First-principles data

ErCu(TeO3)2Br (P2_1/c) by r2SCAN+U => net magnetic moment excluding 4f moments 0.00 μB per formula unit
KDyVCl6 (P-31c) by r2SCAN+U+rVV10 => net magnetic moment excluding 4f moments 3 μB per formula unit, magnetization μ₀M without 4f moments 0.14 T
Ho6BiO12 (R-3) by r²SCAN (remark: 4f levels left out) => net magnetic moment excluding 4f moments 1 μB per formula unit, magnetization μ₀M without 4f moments 0.045 T, degree of spin polarisation at the Fermi energy in per cent (4f moments omitted) -100